Crystal	Symmetry	Functional	Result
tetragonal indium protactinium fluoride InPaF6	No. 84	DFT-r2SCAN	formation energy ΔEcp relative to the most competing phases 26 meV/atom
tetragonal intermetallic CrFeNi2	No. 131	DFT-r2SCAN	formation energy ΔEcp relative to the most competing phases 93 meV/atom; Fermi-level density of states 0.80 per eV per atom
monoclinic Rb3MoO5H	No. 5	DFT-r2SCAN	formation energy ΔEcp relative to the most competing phases 11 meV/atom; cohesive energy of the solid 4.45 eV per atom
tetragonal lutetium copper selenide LuCuSe2	No. 113	r2SCAN+D4	formation energy ΔEcp relative to the most competing phases 49 meV/atom
RbCd2As2H	I4mm	DFT-r2SCAN	formation energy ΔEcp relative to the most competing phases 36 meV/atom
triclinic vanadium rhenium oxide VReO6	No. 1	r2SCAN+rVV10	formation energy ΔEcp relative to the most competing phases 15 meV/atom